Computed values

According to HSE06 hybrid DFT, HfRuNiSi2 (I-4m2) has a lowest optical phonon at the zone centre (negative if imaginary) of 117.4 cm⁻¹.
According to r2SCAN meta-GGA, Y2RhPt3Ge4 (P-4m2) has a colour CIELAB (L*) of 76, a colour CIELAB (a*) of 3, a colour CIELAB (b*) of 9 and a colour CIELAB (C*) of 9.
At the MS-B86bl level, PtCu2Al (P4/mmm) shows a volume of 12.9 Å³/atom.
According to r2SCAN+SOC, free holes in trilithium tantalate (Li3TaO4) (P2/c) has a Seebeck coefficient at 600 K (doping 1e+18 per cm³) of 815 μV/K, a Seebeck coefficient at 600 K (doping 1e+19 per cm³) of 616 μV/K, a Seebeck coefficient at 600 K (doping 1e+20 per cm³) of 419 μV/K and a Seebeck coefficient at 600 K (doping 1e+21 per cm³) of 227 μV/K.
According to HSE06 hybrid DFT, ScAlTa2O8 (P2) (at the lattice parameters of LuAlTa2O8) has a calculated band gap of 5.02 eV.
At the MACE-MPA-0 (machine-learned potential) level, Mg3HfTi2Cu6 (Cmmm) shows a shear modulus (Hill average) of 36.98 GPa, a Young's modulus (Hill average) of 96.63 GPa, a Poisson's ratio (Hill average) of 0.307, a longitudinal speed of sound in a polycrystal of 4.511 km/s, a transverse speed of sound in a polycrystal of 2.382 km/s and an elastic Debye temperature of 318.2 K.
According to r2SCAN+rVV10, C8H6F3IO6S (P-1) has an electrons per atom (filled shells, C 2p) of 2.5, a band centre from the valence band top (filled shells, C 2p) of -4.66 eV, an electrons per atom (filled shells, H 1s) of 0.6, a band centre from the valence band top (filled shells, H 1s) of -5.64 eV, an electrons per atom (filled shells, O 2p) of 4.8 and a band centre from the valence band top (filled shells, O 2p) of -3.36 eV.
According to r2SCAN meta-GGA, Ca3RuIn3Sn2 (P-62m) has an energy of formation of -0.47 eV/atom.
According to r2SCAN meta-GGA, CaTiPd6 (P4/mmm) has a unscreened plasma energy of free electrons of 3.64 eV, a least unscreened plasma energy over polarisations of 3.56 eV, a lowest plasmon of 9.06 eV, a plasmonic quality −ε1/ε2 at 633 nm of 0.27, a sunlight absorbed by an opaque piece of 42 % and a daylight through a 10 nm film of 19 %.
At the r2SCAN+rVV10 with HSE06 band edges level, a bromine vacancy defect (Vac(Br)) in GaPoBr (P21/c) shows a unpaired electrons (charge +1) of 0.00, a unpaired electrons (charge 0) of 1 and a unpaired electrons (charge -1) of 0.00.
According to r2SCAN meta-GGA, Sr2AuF6 (Cmce) has an electrons per atom (filled shells, Au 5d) of 9.1, a band centre from the valence band top (filled shells, Au 5d) of -2.59 eV, an electrons per atom (filled shells, F 2p) of 5.7 and a band centre from the valence band top (filled shells, F 2p) of -3.76 eV.
At the r2SCAN meta-GGA level, LiV4Ru5 (P4/mmm) shows a magnetisation of 0.087 T and a spin polarisation at Fermi level of 34 %.
At the r2SCAN+rVV10 level, KIn5Te8 (C2/m) shows a volume of 34.1 Å³/atom.
According to r2SCAN meta-GGA, the (101) facet of CsDyMo2O8 (P2/c) (terminated by O over O and 2 O, from the bulk band edges) (remark: 4f levels left out) has a surface ionization energy of 7.81 eV.
According to r2SCAN+rVV10, C18H16Cl2N4Pd (P-1) has a distance to the next valence band of 0.15 eV.
According to rSCAN, ZnBi2O6 (C2/m) (remark: doubtful: it includes the strain energy of another functional's geometry) has an energy of formation of -0.93 eV/atom.